DFT results

r2SCAN meta-GGA run on Co₃Ir₂ (C2/m) finished: vibrational entropy S_vib at T = 50 K = 13.5 J/(mol K), vibrational entropy S_vib at T = 100 K = 53.5 J/(mol K), vibrational entropy S_vib at T = 200 K = 121.5 J/(mol K), vibrational entropy S_vib at T = 298 K = 167.5 J/(mol K), vibrational entropy S_vib at T = 600 K = 252.5 J/(mol K), vibrational entropy S_vib at T = 1000 K = 315.5 J/(mol K)
r2SCAN meta-GGA run on Ni₆₁Si₃₉ glass (at.%) (remark: a learned potential made the glass) finished: vibrational entropy at 300 K = 3.18 k_B per atom, vibrational zero-point energy = 44.2 meV/atom